{"formula": "BaTeS₂", "sg": "Imm2, orthorhombic", "xc": "r2SCAN+rVV10", "volume per atom [Å3/atom]": 30.4}
{"formula": "GaMnSi", "sg": "I4mm, tetragonal", "xc": "r2SCAN meta-GGA", "volume per atom [Å3/atom]": 12.1}
{"formula": "ScNaTe₂", "sg": "R-3m, rhombohedral", "xc": "DFT (PBEsol)", "volume per atom [Å3/atom]": 28.0}
{"formula": "MgInIO6", "sg": "P-31c", "xc": "r2SCAN meta-GGA", "volume per atom [Å3/atom]": 11.8}
{"formula": "TaV2Pt", "sg": "P42/mmc", "xc": "r2SCAN meta-GGA", "volume per atom [Å3/atom]": 15.2}
{"formula": "CrCe₃Rb₄S₈", "sg": "R-3m, rhombohedral", "xc": "r2SCAN+rVV10", "volume per atom [Å3/atom]": 27.6}
{"formula": "Al₅Ag₃Ca", "sg": "Cmcm, orthorhombic", "xc": "r2SCAN meta-GGA", "volume per atom [Å3/atom]": 19.6}
{"formula": "Si4C3Ge", "sg": "I-42m", "case": "-0.8% uniaxial strain along [001]", "xc": "DFT (PBEsol)", "volume per atom [Å3/atom]": 12.4}